DFT results

We ran r2SCAN on MgPd8Sn2 (Immm) and found that its R(450 nm) is 58 %, its R(550 nm) is 61 %, its R(633 nm) is 61 % and its R(650 nm) is 61 %.

We ran r2SCAN+rVV10 on FeRhSb6 (C2/m) and found that its lowest energy change on exchanging the positions of two dissimilar atoms is 0.02 eV.